Computed values

TiRhSn (space group Cm) / r2SCAN (remark: without LO-TO splitting) / top zone-centre optical mode 260 cm⁻¹
Bi3ScS6 (space group P2_1/m, monoclinic) / HSE06 with spin–orbit coupling / electrical conductivity per relaxation time σ/τ of the undoped material in its most conductive direction at 600 K 0.00019 ×10¹⁸ per Ω m s / electrical conductivity per relaxation time σ/τ of the undoped material in its most conductive direction at 900 K 0.0098 ×10¹⁸ per Ω m s / relaxation-time-normalized conductivity at 600 K (undoped, second-highest principal value) 0.00011 ×10¹⁸ per Ω m s / relaxation-time-normalized conductivity at 900 K (undoped, second-highest principal value) 0.0067 ×10¹⁸ per Ω m s / lowest principal conductivity over scattering time at 600 K without doping 8.7e-05 ×10¹⁸ per Ω m s / lowest principal conductivity over scattering time at 900 K without doping 0.0041 ×10¹⁸ per Ω m s
CdZn4Te4Se (space group Imm2, orthorhombic) / r2SCAN and r2SCAN+rVV10 / largest ωLO among the polar modes 226 cm⁻¹
K2PrSbS4 (space group P2_1, monoclinic) / r2SCAN+rVV10 / theoretical density 3.55 g cm⁻³
Li12As2BiP (space group Imm2, orthorhombic), uniaxially strained by -2.4% along [010] / r2SCAN / lattice constant a 4.421 angstrom / lattice parameter b 15.40 angstrom / lattice parameter c 7.671 angstrom / theoretical density 3.009 g cm⁻³ / average nearest-neighbor distance ⟨dNN⟩ 2.519 angstrom / shortest Bi nearest-neighbour distance 2.650 angstrom
Ba2SeH2 (space group I4/mmm, tetragonal), uniaxially strained by +0.8% along [100] / WC / theoretical bandgap energy 1.91 eV
Cs2PbI3Cl (space group Immm, orthorhombic) / r2SCAN+rVV10 / principal component of the electric field gradient at the chlorine site 8.92 ×10²¹ V/m² / electric field gradient asymmetry η at the chlorine nucleus 0.18 / absolute value of eQV_zz/h at the chlorine nucleus 17.6 MHz / position of the highest-frequency peak in the chlorine NQR spectrum 8.86 MHz
ScPSe2S2 (space group P-1, triclinic) / r2SCAN+rVV10 and r2SCAN / Frohlich constant for electrons 1.16 / conduction-band polaron binding energy 40 meV / effective longitudinal optical phonon frequency 34 meV
CsRbCaH4 (space group Cmcm, orthorhombic) / r2SCAN0 / theoretical minimum direct band gap 5.186 eV
film of Cmc2_1 BaZnF4 (010) on R3m MoS2 (0001) / r2SCAN+rVV10 / interface separation energy 0.317 J/m^2 / closest atomic contact across the interface 2.94 angstrom / interface dipole potential -0.0964 eV
Fm-3m BaF2 (110) deposited on Pnnm CaBr2 (110) / r2SCAN+rVV10 with HSE06 band edges / ΔEv (BaF2 relative to CaBr2) -2.50 eV / ΔEc (BaF2 relative to CaBr2) 0.448 eV
Ca5Si2O8(CO3) (space group P21/c) / r2SCAN shifted to the HSE06 gap / n(0) 1.68 / ε_inf 2.81 / refractive index n (λ = 589 nm) 1.69 / long-wavelength Δn 0.040 / optical birefringence at 589 nm 0.042 / Abbe number 61 [expt.: refractive index 1.672 (paraspurrite, at 589 nm), size of the birefringence 0.039 (spurrite, single crystal, at 589 nm)]
Ni3Sb4 (space group C2/m, monoclinic), under 7.5 GPa pressure / PET-OMat-S (machine-learned potential) / mean atomic volume 17.7 A^3/atom
CaAl2O(BO3)2(0001) slab (space group R-3c, rhombohedral), terminated by half a layer of Ca over O3B / r2SCAN / vertical relaxation of surface calcium (negative towards the centre of the slab) -0.82 angstrom
erbium monosilicide (space group Pnma, orthorhombic) / r2SCAN+rVV10 (remark: 4f moments left out) / magnetization M 0.00 Bohr magnetons per atom
Cu6Zn6In (space group C2/m, monoclinic), neutral Cu vacancy (site 2 of 2), 26 atoms/cell / r2SCAN / electronic density of states near the Fermi level (within about 0.4 eV) 0.247 states/eV per atom